- Al4SnO7 (Pmn2_1), In_Sn: r2SCAN, against HSE06's band edges depth of the donor charge transition level from the CBM 3.55 eV, acceptor ionisation energy (EA − EV) 2.35 eV, depth of the deepest CTL from the closest band edge 2.32 eV
- 10H-SiC (P3m1), Al_i: a hydrogen-like model (on r2SCAN's band mass) (remark: a hydrogen-like estimate) depth of the donor charge transition level from the CBM 0.07 eV
- GaAl6Sb7 (P63), interstitial H: r2SCAN+rVV10, against HSE06's band edges depth of the donor charge transition level from the CBM 1.10 eV, acceptor ionisation energy (EA − EV) 0.39 eV, depth of the deepest CTL from the closest band edge 0.39 eV, formation energy of interstitial H⁺ with the Fermi level at the valence band maximum 1.56 eV
- Ag2HgGeTeS3 (Cm), interstitial C: r2SCAN+rVV10, against HSE06's band edges depth of the donor charge transition level from the CBM 0.56 eV, depth of the deepest CTL from the closest band edge 0.24 eV
- Sr4HfO6 (R-3c), Co_i: r2SCAN, against HSE06's band edges depth of the donor charge transition level from the CBM 2.36 eV, acceptor ionisation energy (EA − EV) 5.12 eV, depth of the deepest CTL from the closest band edge 2.62 eV
- HgCdBe2Te4 (I-4), interstitial H: r2SCAN+rVV10, against HSE06's band edges depth of the donor charge transition level from the CBM 1.04 eV, acceptor ionisation energy (EA − EV) 0.98 eV, depth of the deepest CTL from the closest band edge 0.98 eV, formation energy of interstitial H⁺ with the Fermi level at the valence band maximum 1.07 eV
- rhombohedral BiAlO3 (R3c), Mn_i: r2SCAN, against HSE06's band edges depth of the donor charge transition level from the CBM 0.04 eV, depth of the deepest CTL from the closest band edge 1.56 eV
- CaZnO2 (R-3m), Au_i: r2SCAN, against HSE06's band edges depth of the donor charge transition level from the CBM 0.45 eV, acceptor ionisation energy (EA − EV) 4.02 eV, depth of the deepest CTL from the closest band edge 1.15 eV
- Ga4SnO8 (C2/m), Al_i: a hydrogen-like model (on r2SCAN's band mass) (remark: a hydrogen-like estimate) depth of the donor charge transition level from the CBM 0.04 eV
- ilmenite-type ZnTiO3, Ag_Zn: r2SCAN, against HSE06's band edges depth of the donor charge transition level from the CBM 3.20 eV, acceptor ionisation energy (EA − EV) 1.98 eV, depth of the deepest CTL from the closest band edge 1.98 eV
- AlSi2C2N (P63mc), interstitial Cu: r2SCAN, against HSE06's band edges depth of the donor charge transition level from the CBM 1.03 eV, depth of the deepest CTL from the closest band edge 1.03 eV